Calculated properties

Formula	Symmetry	Theory	Result
MgInAlS4	Imma	r2SCAN meta-GGA	cell volume V 569.8 Å³; number of atoms in the cell 28; volume per atom 20.35 Å³
ordered In$_{0.25}$Ga$_{0.75}$Sb$_{0.5}$As$_{0.5}$	P3m1	GGA-PBEsol	volume of the conventional unit cell 215.8 Å³; number of atoms in the cell 8
Ru$_{2}$LiB$_{2}$	I4$_{1}$/amd	r2SCAN meta-GGA	conventional cell volume (Z = 4) 197.6 Å³
ZnHfN2	Pmc21	r2SCAN meta-GGA	conventional cell volume (Z = 2) 106.7 Å³; volume per atom 13.34 Å³